{"compound": "Mg5AgIn8", "space_group": "#82", "method": "r2SCAN meta-GGA", "g(E_F) [per eV per atom]": 0.34}